Computed values

Within r2SCAN, Pd5Al3 (Pbam) is found to have a modulus of rigidity of 54 GPa and a modulus of elasticity of 146 GPa.
Within r2SCAN, Ag2InGaSe2Te2 (C2) is found to have a lattice parameter a of 8.865 angstrom, a b of 11.92 angstrom and a cell parameter along the c axis of 6.198 angstrom.